DFT results

Mn3SnO8 (space group R-3m, #166)
functional: r2SCAN + spin-orbit coupling
orbital moments (spins along a, Mn): -0.014 μB

C20H14CuN10O14S4 (space group P-1, #2)
functional: r2SCAN + spin-orbit coupling
orbital moments (spins along [−0.04 −0.55 1], Cu): 0.024 μB
orbital moments (spins along [1 −0.18 0.15], Cu): 0.025 μB

CoPd9Cu2 (space group P4/mmm, #123)
functional: r2SCAN + spin-orbit coupling
orbital moments (spins along c, Co): 0.084 μB
orbital moments (spins along a, Co): 0.080 μB

Ni5Pt2Sb (space group Fmmm, #69)
functional: r2SCAN + spin-orbit coupling
orbital moments (spins along a, Pt): 0.078 μB

Zr2VMn3 (space group P63/mmc, #194)
functional: r2SCAN + spin-orbit coupling
orbital moments (spins along a, V): -0.025 μB

ScNi4Au (space group F-43m, #216)
functional: r2SCAN + spin-orbit coupling
orbital moments (spins along a, Ni): 0.029 μB

Fe14CoRu (space group Cmmm, #65)
functional: r2SCAN + spin-orbit coupling
orbital moments (spins along a, Co): 0.067 μB
orbital moments (spins along b, Co): 0.066 μB

NbCo4Ru (space group F-43m, #216)
functional: r2SCAN + spin-orbit coupling
orbital moments (spins along a, Nb): -0.010 μB
orbital moments (spins along a, Co): 0.065 μB
orbital moments (spins along a, Ru): 0.029 μB

TlAg3Cl2F6 (space group C2/m, #12)
functional: r2SCAN + spin-orbit coupling
orbital moments (spins along [−0.42 0 1], Cl): -0.001 μB
orbital moments (spins along b, Cl): -0.006 μB

Mn2Pd6B (space group Fm-3m, #225)
functional: r2SCAN + spin-orbit coupling
orbital moments (spins along a, Mn): 0.005 μB
orbital moments (spins along a, Pd): 0.004 μB